Calculated properties

| Crystal | Space group | Case | Method | Result |
|---|---|---|---|---|
| O6 Pb2 Sn1 Ti1 | No. 25 | ε_biax = -1% in the (100) plane | DFT-PBEsol | distance from Ti to its farthest first-shell neighbor 2.036 angstrom; relative change in the (100) interplanar spacing 0.728 % |
| Mo1 N2 Ti1 | No. 44 | ε_biax = -0.8% in the (001) plane | DFT-r2SCAN | distance from Ti to its farthest first-shell neighbor 2.167 angstrom; relative change in the (001) interplanar spacing 0.368 % |